We ran PBE on zinc-blende SiGe (F-43m) and found that its unit cell volume is 176.8 Å³, its number of atoms in the cell is 8 and its volume per atom is 22.10 Å³.